* ZnAg₂Y₈ [C2/m]: DFT (r2SCAN) density of states at the Fermi energy 0.71 per eV per atom
* C₁₄H₁₄O₂S₂ [P1̄]: hybrid DFT (HSE06) calculated Eg^dir 3.79 eV, calculated Eg^SOC 3.74 eV
* V₂DyRb₃O₈ [P3̄m1]: r2SCAN shifted to the HSE06 gap (remark: 4f levels left out) threshold energy for direct absorption of 1 per micrometer 5.10 eV, calculated absorption onset energy minus bandgap 0.13 eV, threshold energy for direct absorption of 10 per micrometer 5.39 eV, direct optical absorption coefficient α at λ = 589 nm 0.00 per μm, ideal solar cell efficiency η (thickness L = 0.5 μm, direct absorption) 0.0 %
* Pm-3n Mo3Si(100) on Im-3m W(100): r2SCAN+rVV10 interfacial work of separation 5.51 J/m^2, minimum distance across the interface d_min 2.57 Å, ΔΦ (Mo₃Si relative to W) -0.405 eV
* Bi₂Rh₂TiZr [Pm]: hybrid DFT (HSE06) calculated bandgap energy 1.3 eV
* V₂Ba₃O₆ [I4/mmm]: DFT (PBEsol) calculated bandgap energy 0.0 eV
* Zn₂Fe [Cmcm]: DFT (r2SCAN) net spin moment 0.8 Bohr magnetons per atom
* ZnVCl4 [P2/m]: r2SCAN+U+rVV10 hull distance 6 meV per atom, calculated density 3.36 g/cc
* Cr₃Ti₂Hf₂N₇ [R3m], P = 3 GPa: DFT (PBEsol) mean atomic volume 9 Å^3/atom
* Cd₃MgB₈ [P6/mmm]: DFT (LDA) (remark: doubtful: it includes the strain energy of another functional's geometry) mixing enthalpy with respect to P6/mmm MgB₂ and P6/mmm CdB₂ 3.694 meV per atom
* Al₅Co₂Zr [I4/mmm]: DFT (r2SCAN) net spin moment 0.1 Bohr magnetons per atom
* La₂Ca₄Sb₃O₂ [I4/mmm]: r2SCAN+rVV10 unscreened plasma energy of the conduction electrons 2.20 eV, minimum unscreened plasma energy over polarizations 0.09 eV, lowest plasmon frequency 9.09 eV, interband threshold energy Eib 0.45 eV, opaque-surface solar absorptance α_sol 71 %, daylight transmittance of a 10 nm film 50 %
* ferroelectric orthorhombic zirconia: DFT (r2SCAN) static εr 26 [measured: ZrO2 (phase not stated): static permittivity = 25 (gate dielectric)]
* LiIn₃ [Pm3̄m]: DFT (r2SCAN) mean free path le of conduction electrons at 300 K 9.802 nm
* NbS₂/ML antimonene: r2SCAN+rVV10 with HSE06 band edges (remark: this method failed a lab check: a barrier's change between two contacts, against spectra) n-SBH 1.47 eV, p-SBH 0.00339 eV
* NbSc₂NaO₆ [R3]: DFT (PBEsol) average electronic part of the relative permittivity 4.567, orientationally averaged refractive index in the long-wavelength limit 2.137, refractive index difference ne − no -0.067
* PdMnAs [P6̄2m]: DFT (r2SCAN) imaginary part of the interband dielectric function at 0.5 eV 34, imaginary part of the interband dielectric function at 0.75 eV 35, imaginary part of the interband dielectric function at 1 eV 27, imaginary part of the interband dielectric function at 1.25 eV 24, imaginary part of the interband dielectric function at 1.5 eV 22, imaginary part of the interband dielectric function at 2 eV 16
* Ga₂Ca₃As₄ [Pnnm], hole carriers: r2SCAN + spin-orbit coupling (remark: The undoped crystal's own electrons and holes change the coefficient by 10 μV/K or more up to 10¹⁸ per cm³ at 600 K and up to 10¹⁹ at 900 K, and the second set's often at heavier doping and lower temperature too. Those values, of which some even have their sign reversed, hang on the gap, and on giving electrons and holes the same relaxation time. r2SCAN usually makes a gap too narrow. HSE06 gives these bands a gap of 0.77 eV) thermopower S with 1e+18 carriers/cm³ at 300 K 339 μV K⁻¹, thermopower S with 1e+19 carriers/cm³ at 300 K 172 μV K⁻¹, thermopower S with 1e+20 carriers/cm³ at 300 K 84 μV K⁻¹, thermopower S with 1e+21 carriers/cm³ at 300 K 35 μV K⁻¹
* ScZr4In5 [P4/mmm]: DFT (r2SCAN) stiffness coefficient c11 157 GPa, stiffness coefficient c12 52.5 GPa, stiffness coefficient c13 71.7 GPa, stiffness coefficient c33 138 GPa, stiffness coefficient c44 78.1 GPa, stiffness coefficient c66 35.6 GPa
* ZrN [P-3m1]: r2SCAN+rVV10 net spin moment 0.0 Bohr magnetons per atom
* Sb₂TeS₂ [R3m]: r2SCAN+rVV10 stiffness coefficient c11 91.1 GPa, stiffness coefficient c12 30.9 GPa, stiffness coefficient c13 19.9 GPa, stiffness coefficient c33 39.0 GPa, stiffness coefficient c44 17.6 GPa, stiffness coefficient c14 -9.1 GPa
* LaMn4O(BO3)3 [Cm]: hybrid DFT (HSE06) calculated Eg^dir 4.05 eV
* PbAg₃Na₄F₁₂ [Im3̄]: DFT (r2SCAN) calculated bandgap energy 1.3 eV
* GaHfGe [Cmcm]: DFT (r2SCAN) bulk modulus B0 118 GPa